Simulation summary

Task: estimate the revPBE+D3(BJ) result for Hg2La (No. 191).
Answer: cell volume V (3 atoms) 76.03 Å³

Task: estimate the HSE06+D3(BJ) result for C3H9In (No. 86).
Answer: cell volume V (Z = 8) 1027 Å³ and volume per atom 9.877 Å³

Q: What does DFT-LDA give for Nb2HfC2 (No. 166)?
A: The cell volume V (hexagonal axes) is 193.9 Å³, the number of atoms in the cell is 15 and the volume per atom is 12.93 Å³.

Task: estimate the HSE result for Ca6IrO (P-31m).
Answer: cell volume V 259.5 Å³ and number of atoms in the cell 8